Calculated properties

Within r2SCAN, LaUS<sub>2</sub> in R-3m is found to have a unit-cell volume (hexagonal axes, Z = 3) of 287.2 Å³. Ru3Zn in I4/mmm was studied in PBEsol, where its unit cell volume equals 106.5 Å³ and its number of atoms in the cell equals 8. KCaCO3F in P-6m2 was studied in SevenNet-0 (machine-learned potential), where its volume of the conventional unit cell (Z = 1) equals 104.4 Å³. Zn<sub>2</sub>AlTaN<sub>4</sub> in Pm was studied in HSE06, where its cell volume V equals 86.64 Å³ and its number of atoms in the cell equals 8. Within PET-OMAD-S (machine-learned potential), LaLuW<sub>3</sub>O<sub>12</sub> in Cc is found to have a volume of the conventional unit cell of 980.9 Å³ and a number of formula units Z of 4. Nd4FeGa12 in Im-3m was studied in PBE, where its unit-cell volume (Z = 2) equals 674.9 Å³ and its volume per atom equals 19.85 Å³. Within MEAM (force field), Fe<sub>3</sub>Ni<sub>2</sub> in Pmna is found to have a unit cell volume of 116.6 Å³ and a number of atoms in the cell of 10. Within LDA, NbCu in P-6m2 is found to have a unit cell volume (Z = 1) of 28.82 Å³ and a volume per atom of 14.41 Å³. monoclinic TlGaSe<sub>2</sub> was studied in r2SCAN, where its cell volume V (Z = 16) equals 1831 Å³. Within r2SCAN, BaScSiO<sub>4</sub>F in C2/c is found to have a unit cell volume (32 atoms) of 451.5 Å³. Within LDA, WRu<sub>2</sub>Co in P-6m2 is found to have a unit cell volume of 52.33 Å³, a number of formula units Z of 1 and a volume per atom of 13.08 Å³. Within r2SCAN, Ta<sub>4</sub>Pt in Fmmm is found to have a cell volume V of 348.4 Å³, a number of formula units Z of 4 and a volume per atom of 17.42 Å³. NaBiNi<sub>2</sub>Te<sub>2</sub> in P6<sub>3</sub>/mmc was studied in r2SCAN, where its conventional cell volume equals 269.9 Å³ and its number of formula units Z equals 2. ordered Ta<sub>1.5</sub>Nb<sub>0.5</sub>W<sub>3</sub>Co in Immm was studied in r2SCAN, where its cell volume equals 380.2 Å³ and its number of atoms in the cell equals 24. Within r2SCAN+rVV10, PbAl<sub>2</sub>Ge<sub>2</sub>O<sub>8</sub> in P2<sub>1</sub>/c is found to have a cell volume V (52 atoms) of 731.1 Å³. ω-Ti was studied in GFN1-xTB (tight binding), where its unit-cell volume (3 atoms) equals 54.79 Å³.